CoNi2Cu (R3m, rhombohedral) by PBE+D2 → magnetic moment 2.74 μB/formula unit
ferrous selenate (Pmn21, orthorhombic) by EV93 (remark: not the ground state) → total spin moment 4.00 μB/formula unit
AuCrTe2 (P-3m1, trigonal) by LAK (remark: another spin order may be lower) → magnetic moment 3.22 μB per formula unit
Cs5AuP2 (R-3m, rhombohedral) by r²SCAN+rVV10 → net magnetic moment 0.00 μB/formula unit